Computed values

Formula	Symmetry	Case	Method	Remark	Result	experiment
rhombohedral Sb2Te3	R-3m	sheet, 1 layer	LDA	-	surface ionization energy 5.1 eV	-
(11-20) GaIn2PAs2 surface	P3m1, no. 156	4.2-Å-thick slab	PBE	-	surface ionization energy 5.3 eV	-
AlCl3	-	neutral Al-on-Cl antisite in a sheet, 32-atom cell	r²SCAN	doubtful	ionization potential 5.2 eV	-
WSTe	-	sheet	PBEsol	doubtful	ionization potential 5.3 eV	-
(10-10) alpha-gallium nitride surface	-	5.6-Å-thick slab	PBE	-	surface ionization energy 5.7 eV	GaN (P63mc): surface ionisation energy = 7.5 eV (p-type; sum of electron affinity and band gap)
(010) AlAsN2O surface	Cc, no. 9	11.6-Å-thick slab	r2SCAN+D3(BJ)-ATM	-	surface ionization energy 6.6 eV	-
ordered As2Se1.5S1.5	-	two-dimensional structure, uniaxial strain of +2% parallel to the shortest primitive vector, no Poisson relaxation	HSE06	doubtful	ionization potential 6.3 eV	-
(10-10) wurtzite indium arsenide surface	P63mc, no. 186	15.1-Å-thick slab	RPBE	-	surface ionization energy 4.7 eV	InAs (F-43m): surface ionisation energy = 5.31 eV (photothreshold)
tungsten diselenide (WSe2)	-	two-dimensional structure, two monolayers stacked with a 180° twist, selenium over hollow sites	LDA	-	ionization potential 5.3 eV	-
Ag3In2BiO6	C2/m	(010) surface, 5.1 Å film	vdW-DF-cx	-	surface ionization energy 4.8 eV	-
cadmium metastannate (CdSnO3)	C2/m, no. 12	(100) face, 17.4-Å-thick slab	PBE+D3	-	surface ionization energy 6.8 eV	-
aluminum arsenide (AlAs)	-	thin (10-10)-oriented layer, ~14 Å thick, outermost As replaced by Sb	HSE06@PBE	-	ionization potential 4.7 eV	-
(010) Sc2YN3 surface	Immm, no. 71	4.7-Å-thick slab	revPBE	-	surface ionization energy 2.7 eV	-
(001) NbOBrF2 surface	P21, no. 4	-	r2SCAN+rVV10	-	surface ionization energy 8.1 eV	-
(110) LiNaSe surface	F-43m, no. 216	13.8-Å-thick slab	HSE06@PBE	doubtful: the cells may differ in a second way, such as a distortion that only some of them made, so their differences needn't come from the stated change	surface ionization energy 5.1 eV	-
(111) vacancy-ordered double perovskite cesium tellurium iodide surface	-	6.7-Å-thick slab	LDA	-	surface ionization energy 6.0 eV	-
Na3In2CoO6	C2/m	(010) surface, 14.1 Å film	r²SCAN	-	surface ionization energy 4.1 eV	-
(100) Cd4LaNaP4 surface	P2/m, no. 10	14.0-Å-thick slab	HSE06@PBE	-	surface ionization energy 4.6 eV	-
(110) α-tin monosulfide surface	-	7.6-Å-thick slab	LAK	-	surface ionization energy 5.3 eV	SnS (Pnma): surface ionisation energy = 4.71 eV (single crystal, 300 K, XPS)
gold(III) oxide (Au2O3)	Fdd2, no. 43	(010) face, 6.4-Å-thick slab	r²SCAN	-	surface ionization energy 6.7 eV	-
(110) Al2YN3 surface	Cmc21, no. 36	10.0-Å-thick slab	PBE	-	surface ionization energy 3.7 eV	-
(11-20) BiNaSSe surface	R3m, no. 160	6.2-Å-thick slab	revPBE	-	surface ionization energy 4.6 eV	-
WSSe	-	two-dimensional structure	HSEsol	doubtful	ionization potential 5.6 eV	-
ZrO2	Pca21	(100) surface, 8.0 Å film	HSE06@PBE	-	surface ionization energy 8.4 eV	-